DFT results

YF<sub>3</sub> in Cmcm, no. 63 by r²SCAN -> field gradient Vzz (Y) 6.08 ×10²¹ V/m², field gradient's asymmetry (Y) 0.24
orthorhombic CuGeO<sub>3</sub> in Pmma, no. 51 by r2SCAN+rVV10 -> field gradient Vzz (Cu) -11.7 ×10²¹ V/m², field gradient's asymmetry (Cu) 0.16, quadrupole coupling size (Cu) 62.1 MHz, highest NQR line (Cu) 31.2 MHz, field gradient Vzz (Ge) -3.67 ×10²¹ V/m², field gradient's asymmetry (Ge) 0.14
Nb<sub>2</sub>Co<sub>2</sub>InBi in I-42d, no. 122 by r²SCAN -> field gradient Vzz (Bi) 5.71 ×10²¹ V/m², field gradient's asymmetry (Bi) 0.00, quadrupole coupling size (Bi) 58.3 MHz, highest NQR line (Bi) 9.71 MHz
La<sub>2</sub>FeZnC in P4/mmm, no. 123 by r²SCAN -> field gradient Vzz (Zn) -0.94 ×10²¹ V/m², field gradient's asymmetry (Zn) 0.00, quadrupole coupling size (Zn) 2.77 MHz, highest NQR line (Zn) 0.831 MHz, field gradient Vzz (C) -2.45 ×10²¹ V/m², field gradient's asymmetry (C) 0.00